According to HSE06, Ag2CdSiS4 (space group I-42m) has a volume of the conventional unit cell of 359.8 Å³, a number of atoms in the cell of 16 and a volume per atom of 22.49 Å³.
According to r2SCAN, V2BN (space group Cmcm) has a unit-cell volume (Z = 4) of 140.6 Å³.
According to MACE-MPA-0 (machine-learned potential), ScZrP2 (space group R-3m) has a unit cell volume (hexagonal axes, 12 atoms) of 219.9 Å³.
At the vdW-DF3-opt2 level, C16 Zr2Ni (space group I4/mcm) shows a volume of the conventional unit cell (Z = 4) of 215.6 Å³.